Simulation summary

Compound	Space group	System	Functional	Plasma energy of the conductivity under 0.5 eV by DMFT [eV]
rock-salt titanium(III) nitride	Fm-3m, No. 225	double counting: following, bands: r2scan, kelvin: 600, wavelength: 5000	r2SCAN+DMFT at 600 K with no U on the anions, paramagnetic, from the conductivity under 0.5 eV	7.24
inverse Heusler Fe2CoGa	-	-	r2SCAN+DMFT at 600 K with a fixed double counting, paramagnetic, from the conductivity under 0.5 eV	3.48